Computed values

Sr4AgInTe2O12 (P-1); r²SCAN; net magnetic moment 0.00 μB/formula unit
HoPtSb (F-43m); r²SCAN (remark: other calculations of this phase find no net moment); net magnetic moment 3.78 μB/formula unit
CaHfCo5Ni5 intermetallic (Cmm2); LDA (remark: another spin order may be lower); net magnetic moment 7.33 μB/formula unit
CrMn2GeS6 (R3); r²SCAN; net magnetic moment 10.01 μB/formula unit
lithium manganese scandium sulfide Li3MnSc2S6 (C2/m); r²SCAN; net magnetic moment 4.00 μB/formula unit
La3Co2Sn7 intermetallic (Cmmm); r2SCAN+rVV10; net magnetic moment 1.30 μB/formula unit
MnPd2Pt5 intermetallic (I4/mmm); r²SCAN; net magnetic moment 5.39 μB/formula unit
calcium titanium oxide CaTi2O5 (Pmmn); r2SCANh; net magnetic moment 0.00 μB/formula unit
Ag4(SO4)Te (P213); r²SCAN; net magnetic moment 0.00 μB/formula unit
dysprosium gallium oxide DyGaO3 (Ia-3); r²SCAN (remark: 4f moments left out); net magnetic moment 0.00 μB/formula unit
GdAg15Al7[BO3(OH)](BO4)7 (P1); HSEsol (remark: the magnetic order is undecided); net magnetic moment 7.00 μB/formula unit
MgB2O4 (I-4); PBE; net magnetic moment 0.00 μB/formula unit
Sc2GeSe4 (C2/m); r2SCAN+rVV10; net magnetic moment 0.00 μB/formula unit
calcium boride CaB4 (Pnma); r2SCANh; net magnetic moment 0.00 μB/formula unit
lanthanum hafnium nitride LaHf3N5 (Cm); PBEsol; net magnetic moment 0.00 μB/formula unit
ThNiSi (I41md); r²SCAN; net magnetic moment 0.00 μB/formula unit